Calculated properties

Crystal, Symmetry, Theory, Result
TlRb2SbCl6, Fm-3m, r2SCAN, unit cell volume (40 atoms) 1428 Å³
CdCu2Zr, Fm-3m, WC, unit cell volume (Z = 4) 251.2 Å³; volume per atom 15.70 Å³
Cs3H3S2, C2, r2SCAN+rVV10, unit cell volume 428.0 Å³; number of atoms in the cell 16
TiYPO, P4/nmm, r2SCAN, unit cell volume (8 atoms) 133.8 Å³
Hf4N3, R3m, r2SCAN, unit cell volume (hexagonal axes) 277.6 Å³; number of formula units Z 3; volume per atom 13.22 Å³
TaBiO4, Pnna, r2SCAN+D3, unit cell volume (Z = 4) 328.8 Å³; volume per atom 13.70 Å³
B6P, R-3m, PET-OMat-S+D3(BJ) (machine-learned potential), "unit cell volume (hexagonal axes, Z = 6) 359.9 Å³; volume per atom 8.569 Å³"
AlIn4Mg4, Cm, r2SCAN, unit cell volume (Z = 2) 403.7 Å³
M'-type TaYO4, -, r2SCAN, unit cell volume (Z = 2) 147.2 Å³
AlZn2Ba2, Immm, PBEsol, unit cell volume 286.1 Å³; number of atoms in the cell 10; volume per atom 28.61 Å³
NaIF, I4/mmm, PET-MAD-S 1.6 (machine-learned potential), unit cell volume 285.8 Å³; number of atoms in the cell 12; volume per atom 23.81 Å³
PdLaCa, I4mm, r2SCAN, unit cell volume 178.9 Å³; number of formula units Z 2
Mg2Pt2Ga, C2/m, PBEsol, unit cell volume (Z = 2) 172.1 Å³
Li2MgZnN2, R3m, PET-OMat-S (machine-learned potential), unit cell volume (hexagonal axes) 183.6 Å³; number of formula units Z 3
Rb2N3I, P4/mbm, HSE06, unit cell volume 328.9 Å³; number of formula units Z 2
IrZrSi, Pnma, PBEsol, unit cell volume 189.6 Å³; number of formula units Z 4; volume per atom 15.80 Å³
Ir8La3Ca, R3m, r2SCAN, unit cell volume (hexagonal axes) 675.4 Å³; number of formula units Z 3
Ag2PbSiS3Se, P1, AM05, unit cell volume 181.5 Å³; number of formula units Z 1
HfO2, P42/nmc, PBE, unit cell volume 67.95 Å³; number of formula units Z 2
Cu2O, Pn-3m, r2SCAN, unit cell volume (6 atoms) 76.56 Å³; volume per atom 12.76 Å³
TiCa4N4, P-1, r2SCAN, unit cell volume (18 atoms) 282.1 Å³; volume per atom 15.67 Å³
TlYGeI6, P312, r2SCAN, unit cell volume 394.9 Å³; number of atoms in the cell 9
AlInCu2S4, I-42m, r2SCAN+rVV10, unit cell volume 311.5 Å³; number of atoms in the cell 16
Ir2Co2Fe, I4/mmm, r2SCAN, unit cell volume (10 atoms) 127.7 Å³